{"compound": "rock-salt BaTe", "space_group": "Fm-3m", "method": "DFT-r2SCAN", "highest zone-centre vibration of the computed cell [cm⁻¹]": 100.7}
{"compound": "orthorhombic Rb2ZnSe2", "space_group": "No. 72", "method": "DFT-r2SCAN", "highest zone-centre vibration of the computed cell [cm⁻¹]": 216.7}